Calculated properties

anisotropic Eliashberg theory in r2SCAN gives Ni2PdSi4 [R-3m] a superconducting transition temperature from anisotropic Eliashberg theory in r2SCAN, including any correction for spin-orbit coupling of 0.6 K.
anisotropic Eliashberg theory in r2SCAN gives SmCu2Si2 [I4/mmm] a superconducting transition temperature from anisotropic Eliashberg theory in r2SCAN, including any correction for spin-orbit coupling of 0.0 K.
anisotropic Eliashberg theory in r2SCAN gives Al2Ti6N9H2 [P-3m1] (spin-orbit: if heavy) a superconducting transition temperature from anisotropic Eliashberg theory in r2SCAN, including any correction for spin-orbit coupling of 6.9 K.